First-principles data

We ran r²SCAN+U, at the ground state's structure on colquiriite-type AlF6LiSr and found that its estimated energy gap from the Eu²⁺ 5d level to the bottom of the conduction band is 0.46 eV.